Computed values

| Compound | Symmetry | Method | Result |
|---|---|---|---|
| AlRu5Mo2B2 | P4/mbm | r²SCAN | unscreened Drude plasma energy 3.19 eV; smallest principal value of unscreened ħω_p 1.51 eV; solar absorptance of an opaque sample 41 %; daylight transmission at 10 nm thickness 14 %; spectral width of the hyperbolic regime 0.00 eV; average interband dielectric loss factor ε″ over the 800–2500 nm band 33 |
| SnZnNi | F-43m | r²SCAN | unscreened Drude plasma energy 8.03 eV; first (lowest) plasmon energy 14.69 eV; quasi-static Q_LSPR (−ε1/ε2) at 633 nm 0.44; solar absorptance of an opaque sample 29 %; daylight transmission at 10 nm thickness 37 %; average interband dielectric loss factor ε″ over the 800–2500 nm band 13 |
| AlNb2Ti6 | C2/m | r²SCAN | unscreened Drude plasma energy 2.58 eV; smallest principal value of unscreened ħω_p 2.32 eV; first (lowest) plasmon energy 17.81 eV; quasi-static Q_LSPR (−ε1/ε2) at 633 nm 0.20; solar absorptance of an opaque sample 37 %; daylight transmission at 10 nm thickness 22 % |
| Ru3Sc3Ge2B | P-62m | r²SCAN | unscreened Drude plasma energy 3.22 eV; smallest principal value of unscreened ħω_p 2.20 eV; solar absorptance of an opaque sample 47 %; daylight transmission at 10 nm thickness 25 %; average interband dielectric loss factor ε″ over the 800–2500 nm band 17 |
| AgPd6Mo | P4/mmm | r²SCAN | unscreened Drude plasma energy 3.25 eV; smallest principal value of unscreened ħω_p 1.85 eV; first (lowest) plasmon energy 8.09 eV; quasi-static Q_LSPR (−ε1/ε2) at 633 nm 0.33; solar absorptance of an opaque sample 32 %; daylight transmission at 10 nm thickness 12 % |
| GaIn6Ca | P4/mmm | r²SCAN | unscreened Drude plasma energy 6.97 eV; smallest principal value of unscreened ħω_p 6.59 eV; first (lowest) plasmon energy 11.45 eV; quasi-static Q_LSPR (−ε1/ε2) at 633 nm 1.9; solar absorptance of an opaque sample 15 %; daylight transmission at 10 nm thickness 16 % |
| SbTe3 | C2/m | r2SCAN+rVV10 | unscreened Drude plasma energy 9.69 eV; smallest principal value of unscreened ħω_p 9.34 eV; first (lowest) plasmon energy 5.48 eV; quasi-static Q_LSPR (−ε1/ε2) at 633 nm 5.8; solar absorptance of an opaque sample 6 %; daylight transmission at 10 nm thickness 27 % |
| Ni2BaGe | R-3m | r²SCAN | unscreened Drude plasma energy 4.92 eV; smallest principal value of unscreened ħω_p 1.66 eV; first (lowest) plasmon energy 10.89 eV; quasi-static Q_LSPR (−ε1/ε2) at 633 nm 0.09; solar absorptance of an opaque sample 46 %; daylight transmission at 10 nm thickness 37 % |